Computed values

KTaOBr$_4$ (space group C2) by r2SCAN+rVV10 → m$_h$* along b 0.89 m_0, effective mass of holes at 9° to the ab-plane normal 3.5 m_0, effective mass of holes at 9° to the a-axis 7.5 m_0
UO$_2$Cl (space group Cmcm) by r2SCAN+rVV10 → effective hole mass along the crystallographic c axis 35 m_0
TlCuPuSe$_3$ (space group Cmcm) by r2SCAN+rVV10 → effective hole mass along the crystallographic c axis 1.2 m_0, hole effective mass along a 6.2 m_0, m$_h$* along b 19 m_0
Tl2PrYSe4 (space group P2/m) by r2SCAN+rVV10 → out-of-plane hole effective mass (⊥ ab) 0.18 m_0, m$_h$* along b 0.40 m_0, hole effective mass along a 0.40 m_0